First-principles data

formula & space group & case & theory & result \\
\hline
gallium antimonate (GaSbO$_4$) & No. 109 & temperature: 300 & PET-MAD, anharmonic (SCPH), on a structure that the potential relaxed and DFT didn't & MLIP-based SCPH lowest static phonon frequency of the superlattice at 300 K 70 cm⁻¹; static frequency of the softest cell-doubling mode at 300 K (SCPH, machine-learned potential) 100 cm⁻¹; static SCPH frequency of the lowest zone-center optical mode (when polar) at 300 K using an MLIP 126 cm⁻¹; anharmonicity metric σ$_A$ (MLFF-based SCPH, T = 300 K) 0.18; SCPH phonon free energy at 300 K using a machine learning interatomic potential 53.2 meV per atom; lowest temperature of dynamical stability from SCPH with an MLIP 0.0 K \\
NaAg2YCl6 & R-3 & temperature: 300 & PET-OMAD, anharmonic (SCPH) (on a structure that the potential relaxed and DFT didn't) & MLIP-based SCPH lowest static phonon frequency of the superlattice at 300 K 16 cm⁻¹; static frequency of the softest cell-doubling mode at 300 K (SCPH, machine-learned potential) 18 cm⁻¹; anharmonicity metric σ$_A$ (MLFF-based SCPH, T = 300 K) 0.43; SCPH phonon free energy at 300 K using a machine learning interatomic potential -52.9 meV per atom; lowest temperature of dynamical stability from SCPH with an MLIP 0.0 K \\
ScGa$_3$O$_3$N$_2$ & No. 194 & temperature: 300 & PET-MAD, anharmonic (SCPH), on a structure that the potential relaxed and DFT didn't & MLIP-based SCPH lowest static phonon frequency of the superlattice at 300 K 53 cm⁻¹; static frequency of the softest cell-doubling mode at 300 K (SCPH, machine-learned potential) 121 cm⁻¹; anharmonicity metric σ$_A$ (MLFF-based SCPH, T = 300 K) 0.21; SCPH phonon free energy at 300 K using a machine learning interatomic potential 49.4 meV per atom; lowest temperature of dynamical stability from SCPH with an MLIP 0.0 K \\